Calculated properties

formula	space group	functional	result	measured
Cu₂MgF₆	Pnnm	r2SCAN+U	largest sphere-integrated spin magnetisation 0.81 Bohr magnetons; energy by which the best altermagnetic configuration is favored over the best non-altermagnetic one -5.0 meV per magnetic atom	-
AlV₂O₄	Cm	r2SCAN+U	formation energy -2.77 eV per atom	-
V	Pm3̄n	DFT-r2SCAN	log-log slope of magnetic moment versus volume 9.36; inverse volume compressibility 190 GPa	V (phase not stated): bulk modulus = 156.2 GPa (single crystal, 150 K, from single-crystal elastic constants)
K₂TiF₆	P6₃mc	DFT-r2SCAN	Fröhlich polaron coupling constant for holes 17.0; effective LO phonon energy ħω_LO 40 meV	-